* K2Cu2GeS4 (space group P2/c): r²SCAN elastic tensor component C46 -2.7 GPa
* 4BS (Pb5O8S): r²SCAN elastic tensor component C11 79.8 GPa, elastic tensor component C12 12.1 GPa, elastic tensor component C13 25.2 GPa, elastic tensor component C22 40.9 GPa, elastic tensor component C23 16.2 GPa, elastic tensor component C33 45.9 GPa
* Ni4MgLa2Ge3 (space group P-4m2, No. 115): r²SCAN elastic tensor component C11 181 GPa, elastic tensor component C12 47.7 GPa, elastic tensor component C13 93.0 GPa, elastic tensor component C33 143 GPa, elastic tensor component C44 40.6 GPa, elastic tensor component C66 25.8 GPa
* PtNi2Ge (space group P4/mmm, No. 123): r²SCAN elastic tensor component C11 320 GPa, elastic tensor component C12 172 GPa, elastic tensor component C13 172 GPa, elastic tensor component C33 307 GPa, elastic tensor component C44 111 GPa, elastic tensor component C66 76.4 GPa
* NiLa2GeO6 (space group C2/m, No. 12): r2SCAN+U elastic tensor component C11 311 GPa, elastic tensor component C12 101 GPa, elastic tensor component C13 119 GPa, elastic tensor component C22 309 GPa, elastic tensor component C23 118 GPa, elastic tensor component C33 297 GPa
* Ga3MgSr2Ge4 (space group P-4m2, No. 115): r²SCAN elastic tensor component C11 78.1 GPa, elastic tensor component C12 59.4 GPa, elastic tensor component C13 35.0 GPa, elastic tensor component C33 89.4 GPa, elastic tensor component C44 35.3 GPa, elastic tensor component C66 15.0 GPa
* InAu2AsSe4 (space group P1, No. 1): r2SCAN+rVV10 elastic tensor component C44 17.0 GPa, elastic tensor component C55 15.2 GPa, elastic tensor component C66 20.1 GPa, elastic tensor component C14 -3.2 GPa, elastic tensor component C15 -3.8 GPa, elastic tensor component C16 -4.3 GPa
* AlY3O6 (space group R-3, No. 148): r²SCAN elastic tensor component C11 289 GPa, elastic tensor component C12 105 GPa, elastic tensor component C13 122 GPa, elastic tensor component C33 209 GPa, elastic tensor component C44 65.2 GPa, elastic tensor component C14 -7.8 GPa
* C12H9EuN2O8 (space group Cc, No. 9): r2SCAN+rVV10 elastic tensor component C11 38.6 GPa, elastic tensor component C12 16.8 GPa, elastic tensor component C13 18.7 GPa, elastic tensor component C22 48.3 GPa, elastic tensor component C23 20.6 GPa, elastic tensor component C33 26.3 GPa
* ordered SrNi2Sn0.5Si0.5 (space group P-3m1, No. 164): r²SCAN elastic tensor component C11 177 GPa, elastic tensor component C12 78.6 GPa, elastic tensor component C13 24.0 GPa, elastic tensor component C33 111 GPa, elastic tensor component C44 16.2 GPa, elastic tensor component C14 0.7 GPa
* Ni13Co2 (space group P-1, No. 2): r²SCAN elastic tensor component C24 -5.2 GPa, elastic tensor component C25 -1.6 GPa, elastic tensor component C26 1.6 GPa, elastic tensor component C34 1.7 GPa, elastic tensor component C35 0.5 GPa, elastic tensor component C36 42.0 GPa
* SnSr2O4 (space group P4_2/ncm, No. 138): r²SCAN elastic tensor component C11 169 GPa, elastic tensor component C12 95.0 GPa, elastic tensor component C13 90.9 GPa, elastic tensor component C33 221 GPa, elastic tensor component C44 59.6 GPa, elastic tensor component C66 80.3 GPa
* Cs2S2O8 (space group P2_1/c, No. 14): r²SCAN elastic tensor component C44 5.3 GPa, elastic tensor component C55 9.7 GPa, elastic tensor component C66 14.7 GPa, elastic tensor component C15 -2.7 GPa, elastic tensor component C25 -1.8 GPa, elastic tensor component C35 -3.4 GPa
* VMnO4 (space group Imma, No. 74): r2SCAN+U elastic tensor component C44 31.2 GPa, elastic tensor component C55 51.0 GPa, elastic tensor component C66 122 GPa
* HfBaS3 (space group C2/m, No. 12): r2SCAN+rVV10 elastic tensor component C46 0.7 GPa
* Rh5Ir2Pt (space group I4/mmm): r²SCAN elastic tensor component C11 485 GPa, elastic tensor component C12 216 GPa, elastic tensor component C13 211 GPa, elastic tensor component C33 472 GPa, elastic tensor component C44 194 GPa, elastic tensor component C66 213 GPa
* RuMoNb3 (space group Cmcm, No. 63): r²SCAN elastic tensor component C44 85.2 GPa, elastic tensor component C55 129 GPa, elastic tensor component C66 84.2 GPa
* anti-Ruddlesden-Popper Sr4P2O (space group I4/mmm): r2SCAN+rVV10 elastic tensor component C11 126 GPa, elastic tensor component C12 18.4 GPa, elastic tensor component C13 27.1 GPa, elastic tensor component C33 109 GPa, elastic tensor component C44 32.7 GPa, elastic tensor component C66 32.3 GPa
* SnZn2La2 (space group Cmmm, No. 65): r²SCAN elastic tensor component C44 32.8 GPa, elastic tensor component C55 33.3 GPa, elastic tensor component C66 37.5 GPa
* Y4SrS5 (space group C2/m, No. 12): r²SCAN elastic tensor component C44 43.7 GPa, elastic tensor component C55 59.1 GPa, elastic tensor component C66 82.2 GPa, elastic tensor component C15 -9.9 GPa, elastic tensor component C25 -22.3 GPa, elastic tensor component C35 29.2 GPa
* Dy2O2Te (space group I4/mmm, No. 139): r²SCAN elastic tensor component C11 204 GPa, elastic tensor component C12 47.3 GPa, elastic tensor component C13 42.9 GPa, elastic tensor component C33 139 GPa, elastic tensor component C44 23.6 GPa, elastic tensor component C66 67.0 GPa
* Mn4Rh3Pt (space group R-3m): r²SCAN elastic tensor component C11 306 GPa, elastic tensor component C12 121 GPa, elastic tensor component C13 99.7 GPa, elastic tensor component C33 326 GPa, elastic tensor component C44 72.9 GPa, elastic tensor component C14 -32.2 GPa
* InNi2Hf2Sb (space group I-42d, No. 122): r²SCAN elastic tensor component C11 259 GPa, elastic tensor component C12 74.6 GPa, elastic tensor component C13 75.4 GPa, elastic tensor component C33 255 GPa, elastic tensor component C44 77.3 GPa, elastic tensor component C66 77.5 GPa
* AlRu3Sc2 (space group Cmmm, No. 65): r²SCAN elastic tensor component C44 67.2 GPa, elastic tensor component C55 66.6 GPa, elastic tensor component C66 82.6 GPa
* Co3W2Si Laves phase: r²SCAN elastic tensor component C11 569 GPa, elastic tensor component C12 173 GPa, elastic tensor component C33 535 GPa, elastic tensor component C44 157 GPa
* CaFe3N3 (space group P21/m): r²SCAN elastic tensor component C11 220 GPa, elastic tensor component C12 60.4 GPa, elastic tensor component C13 63.4 GPa, elastic tensor component C22 206 GPa, elastic tensor component C23 47.8 GPa, elastic tensor component C33 170 GPa
* IrMnHf2 (space group Fm-3m, No. 225): r²SCAN elastic tensor component C11 382 GPa, elastic tensor component C12 114 GPa, elastic tensor component C44 87.1 GPa
* NaNpO5C (space group Pmn2_1, No. 31): r²SCAN elastic tensor component C11 199 GPa, elastic tensor component C12 55.4 GPa, elastic tensor component C13 8.6 GPa, elastic tensor component C22 130 GPa, elastic tensor component C23 20.3 GPa, elastic tensor component C33 27.8 GPa
* Ba2Nd2Co4O11 (space group P2/m): r2SCAN+U elastic tensor component C44 93.9 GPa, elastic tensor component C55 67.8 GPa, elastic tensor component C66 75.9 GPa, elastic tensor component C15 -0.6 GPa, elastic tensor component C25 -0.8 GPa, elastic tensor component C35 -0.2 GPa
* CrTaB3 (space group Cmcm, No. 63): r²SCAN elastic tensor component C11 485 GPa, elastic tensor component C12 140 GPa, elastic tensor component C13 139 GPa, elastic tensor component C22 547 GPa, elastic tensor component C23 74.6 GPa, elastic tensor component C33 603 GPa
* Pt2Pd4Sr (space group I4/mmm, No. 139): r²SCAN elastic tensor component C11 197 GPa, elastic tensor component C12 146 GPa, elastic tensor component C13 97.7 GPa, elastic tensor component C33 289 GPa, elastic tensor component C44 44.5 GPa, elastic tensor component C66 55.8 GPa
* Al2Ba2Sb3 (space group C2/m, No. 12): r2SCAN+rVV10 elastic tensor component C11 66.1 GPa, elastic tensor component C12 16.6 GPa, elastic tensor component C13 18.3 GPa, elastic tensor component C22 54.5 GPa, elastic tensor component C23 40.1 GPa, elastic tensor component C33 52.3 GPa